Calculated properties

Formula, Symmetry, System, Theory, Remark, Result
AlS, P63/mmc, -, r²SCAN+rVV10, -, energy offset between the first and second valence bands 0.67 eV
MgCo3(P2O7)2, P21/c, -, r²SCAN+U, -, average Bader charge of Mg 1.81 e; average Bader charge of Co 1.48 e; average Bader charge of P 3.88 e; average Bader charge of O -1.56 e
Ba₂Cu₂SSeTe, "Cm, no. 8", -, GGA-PBEsol, -, volume per atom 25 Å³ per atom
C11H14N2O5, P21, -, HSE, -, calculated direct band gap 4.83 eV; calculated band gap including spin-orbit coupling 4.75 eV
Sm2CoPdO6, P21/c, -, r²SCAN+U, -, avg. Bader vol. (Sm) 14.6 Å³; avg. Bader vol. (Co) 8.4 Å³; avg. Bader vol. (Pd) 10.8 Å³; avg. Bader vol. (O) 11.7 Å³
Ba₄BrHN₂, "R3̄m, no. 166", (0001) plane strained biaxially by +0.75%, r²SCAN, -, energy difference ΔE with respect to the unstrained lattice 0.717 meV/atom; avg. in-plane stress (+ = tension) 0.572 GPa
Mg2MnTaO6, P1, -, r²SCAN+U, -, "barrier height for polarisation switching, upper bound 69.4 meV/atom"
Sr3Sn4Bi, I4/mcm, 119Sn Mössbauer spectrum, r²SCAN, -, chemical isomer shift of tin relative to SnO₂ or CaSnO₃ 2.28 mm/s; Sn quadrupole splitting -0.44 mm/s; zz component of the Sn electric-field-gradient tensor in its principal axis system 5.34 ×10²¹ V/m²; EFG asymmetry (Sn) 0.11
InTi₅Zn₂, "I4/mmm, no. 139", -, r²SCAN, -, formation energy from the elements -0.2 eV per atom
phosphorene/GeSe van der Waals heterostructure, -, -, HSE06 with r²SCAN's spin-orbit shift, -, calculated E_g(GeSe) 1.82 eV; calculated E_g(phosphorene) 1.55 eV
WSe₂/ZrSe₃ van der Waals heterostructure, -, -, HSE06 with r²SCAN's spin-orbit shift, -, calculated E_g(ZrSe₃) 1.222 eV; calculated E_g(WSe₂) 1.720 eV
LiV3O8, P21/m, -, r²SCANh, -, calculated direct band gap 3.09 eV
Cu₂O, "Cmcm, no. 63", hole-type charge carriers, HSE06 + spin-orbit coupling, -, thermopower S with 1e+18 carriers/cm³ at 900 K 821 uV/K; thermopower S with 1e+19 carriers/cm³ at 900 K 622 uV/K; thermopower S with 1e+20 carriers/cm³ at 900 K 424 uV/K; thermopower S with 1e+21 carriers/cm³ at 900 K 230 uV/K
K₂MgSiTe₄, "I4̄, no. 82", -, GGA-PBEsol, -, calculated density 3.731 g/cm^3; average distance from each atom to its closest neighbor 2.814 Å; lattice parameter along the a axis 8.027 Å; c 8.855 Å; ⟨d⟩ from the K site to its 4 NNs 3.572 Å
Br₄Cl₃Sb₃Se, "P3m1, no. 156", -, r²SCAN+rVV10 shifted to the HSE06 gap, -, "calculated offset of the absorption onset above the band gap 0.35 eV; lowest photon energy with direct absorption coefficient α_dir ≥ 10 μm⁻¹ 2.96 eV; direct-transition absorption coefficient α(589 nm) 0.00 per μm; ideal solar cell efficiency η (thickness L = 0.5 μm, direct absorption) 5.9 %"
Cs₂O₁₂Pa₃Pt, "R3̄m, no. 166", -, r²SCAN, -, m_e* in the ab plane 4.0 mₑ; electron effective mass along the c axis 4.1 mₑ
double perovskite Ca₂FeO₆W, "P2₁/c, no. 14", "neutral O vacancy, Wyckoff 4e, x = 0.37, y = 0.22, z = 0.05, oxygen-rich growth conditions", r²SCAN+U, -, change in total magnetization 0.0 Bohr magnetons
Fe₁₄GeV, "Cmmm, no. 65", -, r²SCAN + spin-orbit coupling, -, spin magnetization 2.07 T
O₄SiZn₂ phase II, -, N substituting for O, r²SCAN with HSE06 band edges, -, "zero-phonon line for hole capture in charge state -1 3.06 eV; Franck–Condon relaxation energy on hole trapping by the -1 charge state 1.06 eV; avg. phonon energy (h⁺ capture at q = -1) 68 meV; Huang–Rhys factor S (lower bound, hole capture, q = -1) 15.5; classical NMP hole-capture barrier (initial charge state -1) 0.94 eV; peak photon energy emitted if hole capture by the -1 charge state is radiative 2.00 eV"
Mg4MnTe4Se, I-4, "(132) surface, ending in Mg over Mg2MnTe4Se, from the bulk band edges", HSE, -, conduction band minimum below the vacuum level 3.1 eV
Ti4VMn5, P4/mmm, -, r²SCAN, -, vanadium site moment -1.91 Bohr magnetons
CoGdGe₃, "Fmm2, no. 42", -, HISS, -, calculated E_g 0.0 eV
In₂LiRh, "Fm3̄m, no. 225", -, r²SCAN, "metallic, and in good metals electrons carry most of the heat", "κ_e (Wiedemann–Franz, 300 K) 84 W m-1 K-1; bulk modulus divided by modulus of rigidity 2.51; longitudinal sound velocity 4.36 km/s; transverse elastic wave velocity v_t 2.22 km/s; v_m 2.49 km/s; Debye temperature θ_D 289 K; amorphous limit of the lattice thermal conductivity 0.74 W m-1 K-1"
AgCl₆Fr₂In, "Fm3̄m, no. 225", -, r²SCAN+D3(BJ), -, volume per atom 29 Å³ per atom